First-principles data

## RbNaMgO₂ (C2/c), +3% biaxial strain in the (001) plane, other dimensions held
r²SCAN results
softest optical mode frequency at q = 0 (negative if unstable): 52.21 cm-1
mean electronic dielectric constant ε∞: 2.826
n∞ (orientational average): 1.681

## orthorhombic CoGe₂(110) on top of tetragonal ZnSiAs₂(101)
r2SCAN+rVV10 results
minimum distance across the interface d_min: 2.25 angstrom

## ZrTa2C2 (Immm)
r²SCAN results
V/N: 13.9 Å^3/atom

## Rb₃NdAc₂Te₆ (C2/m)
r2SCAN+rVV10 results
remark: 4f levels left out
E_above_hull: 4 meV atom⁻¹
mass per unit volume: 5.39 g cm⁻³

## CaMo2O4 (Cm)
r2SCAN+U results
E_above_hull: 66 meV atom⁻¹
mass per unit volume: 5.51 g cm⁻³

## ABW-type CsAlSiO₄, hole-type charge carriers
r2SCAN + SOC results
Seebeck coefficient (1e+18 cm⁻³ doping, 600 K): 804 uV/K
Seebeck coefficient (1e+19 cm⁻³ doping, 600 K): 605 uV/K
Seebeck coefficient (1e+20 cm⁻³ doping, 600 K): 407 uV/K
Seebeck coefficient (1e+21 cm⁻³ doping, 600 K): 209 uV/K

## Pnma SrRuO3(010) on P-4m2 Ga2AsP(001) [zincblende (100)]
r2SCAN+rVV10 results
minimum distance across the interface d_min: 1.83 angstrom
interface dipole: 0.60 eV

## Nb₇Ge (Pm3̄)
LDA results
DOS near EF (about ±0.2 eV): 0.882 states/eV per atom

## CsZn₄As₃ (P4/mmm)
r²SCAN results
bulk modulus B0: 38 GPa

## Li2ZnSn (Fm-3m)
HSE06 results
calculated band gap: 0.00 eV

## Al2Mo3O12 (Pbcn), interstitial O
r2SCAN with HSE06 band edges results
number of unpaired electrons per defect of charge +1: 1
number of unpaired electrons per defect of charge 0: 0.00
number of unpaired electrons per defect of charge -1: 1
number of unpaired electrons per defect of charge -2: 0.00

## Li₂Cu₃(SeO₃)₂(SeO₄)₂ (C2/c)
HSE06 results
calculated direct band gap: 4.17 eV

## SrThS₃ (Pnma)
r2SCAN+rVV10 results
electron effective mass along the c axis: 0.90 m_0
electron effective mass along the b axis: 1.0 m_0
electron effective mass along the a axis: 2.1 m_0

## Cu2MgO4 (Pbcm)
r²SCAN results
a-axis hole mass mh,a: 2.1 m_0
c-axis hole mass mh,c: 3.1 m_0
hole effective mass along b: 22 m_0

## LaThVN₄ (Cmcm)
r²SCAN results
electronic density of states N(EF) with SO coupling: 0.08 per eV per atom

## tiemannite (HgSe), +4.5% shear strain between [001] and [110]
WC results
energy relative to the unstrained structure: 3.724 meV atom⁻¹
τ_shear: 0.912 GPa